Q: What does r2SCAN+D3(BJ) give for potassium metaaluminate in I-42d?
A: The conventional cell volume (16 atoms) is 226.3 Å³.

Q: What does r2SCAN+rVV10 give for NH<sub>4</sub>VO<sub>2</sub>(SO<sub>4</sub>)·3H<sub>2</sub>O in P2<sub>1</sub>?
A: The conventional cell volume (Z = 2) is 374.9 Å³.

Task: estimate the r2SCAN+rVV10 result for Nd4As3H3 in I-43d.
Answer: conventional cell volume 748.0 Å³ and number of formula units Z 4

Task: estimate the vdW-DF-cx result for VGa intermetallic in Cmmm.
Answer: conventional cell volume (Z = 2) 55.09 Å³ and volume per atom 13.77 Å³